Q: What does r2SCAN give for a neutral Hg vacancy in EuHg3 [P63/mmc] (Hg-rich)?
A: The ΔE$_f$ is 0.74 eV.

Task: estimate the r2SCAN result for a neutral Te-on-In antisite (6-fold site) in In2Sb2SeTe5 [Cm] (30-atom cell, from the pure elements) (remark: doubtful: it includes the strain energy of another functional's geometry).
Answer: ΔE$_f$ 1.49 eV

Task: estimate the SevenNet-l3i5 (machine-learned potential) result for a neutral Al vacancy in MnIr3Al2 [P4/mmm] (24-atom cell, from the pure elements).
Answer: ΔE$_f$ 2.66 eV

Q: What does r2SCAN give for a neutral iridium vacancy in Ga$_3$Ir [P4$_2$/mnm] (Ir-rich) (remark: Another defect let the crystal relax to a form that is 6 meV per atom lower, so the crystal is unstable at 0 K, and these numbers are for the undistorted form)?
A: The ΔE$_f$ is 1.50 eV.

Task: estimate the r2SCAN+SOC result for a neutral indium vacancy (6-fold site) in GaIn$_5$S$_8$ [I$\bar{4}$] (28-atom cell, from the pure elements) (remark: doubtful: it includes the strain energy of another functional's geometry).
Answer: ΔE$_f$ -0.38 eV

Q: What does PET-OMat-S (machine-learned potential) give for a neutral Ba-on-La antisite in Ba4Mg5La [P4/mmm] (40-atom cell, from the pure elements)?
A: The ΔE$_f$ is 0.15 eV.

Task: estimate the r2SCAN result for a neutral gold vacancy in AuPtSr$_2$N [P4/mmm] (30-atom cell, from the pure elements).
Answer: ΔE$_f$ 1.26 eV

Q: What does r2SCAN+U give for a neutral O vacancy in Ni2SiO4 [Fd-3m] (O-rich)?
A: The ΔE$_f$ is 5.82 eV.

Q: What does PBEsol give for a neutral molybdenum vacancy (12-fold site) in MoW [R3] (32-atom cell, Mo-rich)?
A: The ΔE$_f$ is 3.69 eV.

Task: estimate the PBEsol result for a neutral indium vacancy (site 1 of 4) in a sheet of GaIn$_2$TeSe$_2$ (36-atom cell, from the pure elements).
Answer: ΔE$_f$ 3.24 eV

Task: estimate the r2SCAN result for a neutral Al vacancy (next to 8 Pt) in RuRhPt2Al4 [P4mm] (32-atom cell, from the pure elements).
Answer: ΔE$_f$ 1.35 eV

Task: estimate the MACE-MPA-0 (machine-learned potential) result for neutral cobalt on the titanium site in Al$_2$Co$_2$Ir$_2$MnTi [P$\bar{4}$m2] (32-atom cell, from the pure elements).
Answer: ΔE$_f$ 1.94 eV

Task: estimate the r2SCAN+SOC result for a neutral lanthanum vacancy (8-fold site) in AgLa$_4$Mg$_3$ [P4/mmm] (32-atom cell, from the pure elements) (remark: doubtful: it includes the strain energy of another functional's geometry).
Answer: ΔE$_f$ 1.74 eV

Task: estimate the MACE-MPA-0 (machine-learned potential) result for a neutral nitrogen vacancy (site 3 of 4) in TaZr$_7$C$_4$N$_4$ [Pm] (32-atom cell, from the pure elements).
Answer: ΔE$_f$ 2.51 eV

Q: What does r2SCAN give for the neutral germanium self-interstitial in Pt$_4$CaGe$_2$ [P4$_2$/mnm] (28-atom cell, from the pure elements)?
A: The ΔE$_f$ is 2.39 eV.

Task: estimate the r2SCAN result for a neutral As vacancy in CoPd5As [P4/mmm] (28-atom cell, from the pure elements).
Answer: ΔE$_f$ 2.97 eV

Q: What does PBEsol give for neutral interstitial carbon in IrRuO$_4$ [Cmmm] (24-atom cell, from the pure elements)?
A: The ΔE$_f$ is 3.80 eV.

Task: estimate the BEEF-vdW result for a neutral Al-on-Pd antisite in Ti2Pd2Au2InAl [P-4m2] (32-atom cell, from the pure elements) (remark: doubtful: it includes the strain energy of another functional's geometry).
Answer: ΔE$_f$ 1.25 eV

Task: estimate the SCAN+rVV10 result for neutral platinum on the tin site in SnGaPt$_4$ [P4/mmm] (24-atom cell, from the pure elements) (remark: doubtful: it includes the strain energy of another functional's geometry).
Answer: ΔE$_f$ 2.55 eV

Task: estimate the r2SCAN result for a neutral scandium vacancy in B2 AlSc [Pm$\bar{3}$m] (Sc-rich).
Answer: ΔE$_f$ 1.37 eV

Q: What does r2SCAN+rVV10 give for a neutral strontium vacancy in Sr$_4$P$_2$Se [Fd$\bar{3}$m] (Sr-rich)?
A: The ΔE$_f$ is 5.10 eV.

Task: estimate the HSE06+D3(BJ) result for a neutral hafnium vacancy (site 2 of 4) in ZrHf$_4$S$_9$Se [P3m1] (60-atom cell, from the pure elements) (remark: doubtful: it includes the strain energy of another functional's geometry).
Answer: ΔE$_f$ 7.05 eV

Task: estimate the r2SCAN result for a neutral phosphorus vacancy in Ni$_5$MnP [P4/mmm] (28-atom cell, from the pure elements).
Answer: ΔE$_f$ 4.03 eV

Task: estimate the HSE06 result for neutral scandium on the copper site in InCuPd$_2$Sc$_4$ [R$\bar{3}$m] (32-atom cell, from the pure elements) (remark: doubtful: it includes the strain energy of another functional's geometry).
Answer: ΔE$_f$ 1.80 eV

Task: estimate the PBEsol result for the neutral oxygen self-interstitial in TiYNO$_2$ [I2$_1$2$_1$2$_1$] (40-atom cell, from the pure elements).
Answer: ΔE$_f$ 0.89 eV

Task: estimate the HSE06 result for a neutral strontium vacancy in OsSr$_2$H$_6$ [Fm$\bar{3}$m] (72-atom cell, from the pure elements) (remark: doubtful: it includes the strain energy of another functional's geometry).
Answer: ΔE$_f$ 6.40 eV

Task: estimate the r2SCAN result for a neutral tellurium vacancy in AlSiTe [R$\bar{3}$m] (Te-rich).
Answer: ΔE$_f$ 2.89 eV

Task: estimate the rev-vdW-DF2 result for a neutral magnesium vacancy (next to 2 Cu and 10 Mg) in CuNbMg$_{14}$ [P$\bar{6}$m2] (48-atom cell, from the pure elements) (remark: doubtful: it includes the strain energy of another functional's geometry).
Answer: ΔE$_f$ 0.57 eV

Q: What does HSE06 give for a neutral indium vacancy (next to 12 Cu and 4 In) in SnIn$_3$Cu$_8$ [P3m1] (36-atom cell, from the pure elements) (remark: doubtful: it includes the strain energy of another functional's geometry)?
A: The ΔE$_f$ is 0.33 eV.

Task: estimate the r2SCAN+D3(BJ) result for a neutral carbon vacancy in Ti$_4$GeC$_2$P [P$\bar{6}$m2] (32-atom cell, from the pure elements).
Answer: ΔE$_f$ 3.17 eV

Task: estimate the r2SCAN result for a neutral O vacancy in PaVO5 [P21/c] (O-rich).
Answer: ΔE$_f$ 2.08 eV

Task: estimate the r2SCAN result for a neutral nickel vacancy (site 4 of 4) in Ni$_7$Co$_3$ [C2/m] (30-atom cell, Ni-rich).
Answer: ΔE$_f$ 1.59 eV